First-principles data

When the (110) surface of Sc2InAlN4 (space group P4/mmm) (6.7 Å film) is calculated with MACE-MPA-0+D3(BJ) (machine-learned potential), the γ_surf is 1.36 J/m2.
When a (110)-oriented surface of Si3N4 (space group I-42m) is calculated with DFT-r2SCAN, the γ_surf is 1.87 J/m2. Experiment gives Si3N4 (phase not stated) a mean surface energy of 1.8 J/m² (powder, clean, not oxidised).
We ran r2SCAN+rVV10 on the (100) surface of PbSe2 (space group Pa-3) (ending in Se over Pb) and found that its γ_surf is 0.28 J/m2.
When a (001)-oriented surface of CaCo4As2 (space group P42/mnm) (9.0 Å film) is calculated with DFT-PBEsol, the γ_surf is 2.03 J/m2.
We ran DFT-r2SCAN on a (411)-oriented surface of Zr4MoGe3 (space group I4/mcm) and found that its γ_surf is 1.88 J/m2.
We ran r2SCAN+U on a (111)-oriented surface of spinel MnRh2O4 (remark: may be polar) and found that its γ_surf is 1.64 J/m2.
We ran DFT (LDA) on a (100)-oriented surface of Co2Zn2B (space group C2/m) and found that its γ_surf is 1.05 J/m2.
When a (111)-oriented surface of Y3NbO (space group Pm-3m) is calculated with r2SCAN+rVV10, the γ_surf is 1.41 J/m2.